## Bi1 Mg1 Zn1 (P-3m1)
r2SCAN+rVV10 results
net magnetic moment: 0.00 μB per formula unit

## Ce2 I6 Pu1 (C2/m)
r2SCAN+rVV10 results
net moment: 10.0 μB/formula unit

## Cl3 V1 (R-3)
LDA results
magnetic moment: 2.0 μB/formula unit

## Cl4 Cr1 Mn1 (Fdd2)
r2SCAN+U+rVV10 results
remark: the magnetic order is undecided
net magnetic moment: 1.00 μB/formula unit